Computed values

monoclinic K3Tl2NpS6 (space group C2/m, monoclinic) | r2SCAN+rVV10 | Tl 6s projected DOS at the Fermi level (states/eV per Tl atom) 0.89 | Tl 6p projected DOS at the Fermi level (states/eV per Tl atom) 0.016 | Np 6d projected DOS at the Fermi level (states/eV per Np atom) 0.63 | Np 5f projected DOS at the Fermi level (states/eV per Np atom) 0.44 | S 3p projected DOS at the Fermi level (states/eV per S atom) 0.31
tetragonal Sr2ZrIr4Ge3 (space group P-4m2, tetragonal) | r2SCAN meta-GGA | Sr 4d projected DOS at the Fermi level (states/eV per Sr atom) 0.43 | Zr 4d projected DOS at the Fermi level (states/eV per Zr atom) 0.70 | Ir 5d projected DOS at the Fermi level (states/eV per Ir atom) 0.39 | Ge 4s projected DOS at the Fermi level (states/eV per Ge atom) 0.049 | Ge 4p projected DOS at the Fermi level (states/eV per Ge atom) 0.32
tetragonal MnPd6Sb (space group P4/mmm, tetragonal) | r2SCAN meta-GGA | Mn 3d projected DOS at the Fermi level (states/eV per Mn atom) 0.13 | Pd 4d projected DOS at the Fermi level (states/eV per Pd atom) 0.47 | Sb 5s projected DOS at the Fermi level (states/eV per Sb atom) 0.026 | Sb 5p projected DOS at the Fermi level (states/eV per Sb atom) 0.26
orthorhombic CaLaCu3 (space group Cmcm, orthorhombic) | r2SCAN meta-GGA | Ca 3d projected DOS at the Fermi level (states/eV per Ca atom) 0.49 | La 5d projected DOS at the Fermi level (states/eV per La atom) 1.08 | La 4f projected DOS at the Fermi level (states/eV per La atom) 0.11 | Cu 3d projected DOS at the Fermi level (states/eV per Cu atom) 0.063
tetragonal TaMnRh2 (space group I4/mmm, tetragonal) | r2SCAN meta-GGA | Ta 5d projected DOS at the Fermi level (states/eV per Ta atom) 0.28 | Mn 3d projected DOS at the Fermi level (states/eV per Mn atom) 0.13 | Rh 4d projected DOS at the Fermi level (states/eV per Rh atom) 0.14
orthorhombic Ti5Rh4Pd (space group Pmmm, orthorhombic) | r2SCAN meta-GGA | Ti 3d projected DOS at the Fermi level (states/eV per Ti atom) 1.28 | Rh 4d projected DOS at the Fermi level (states/eV per Rh atom) 0.41 | Pd 4d projected DOS at the Fermi level (states/eV per Pd atom) 0.37
tetragonal Ta2VW3 (space group P4/mmm, tetragonal) | r2SCAN meta-GGA | Ta 5d projected DOS at the Fermi level (states/eV per Ta atom) 0.51 | V 3d projected DOS at the Fermi level (states/eV per V atom) 0.90 | W 5d projected DOS at the Fermi level (states/eV per W atom) 0.72
2H-vanadium ditelluride | r2SCAN+rVV10 | V 3d projected DOS at the Fermi level (states/eV per V atom) 0.76 | Te 5s projected DOS at the Fermi level (states/eV per Te atom) 0.006 | Te 5p projected DOS at the Fermi level (states/eV per Te atom) 0.13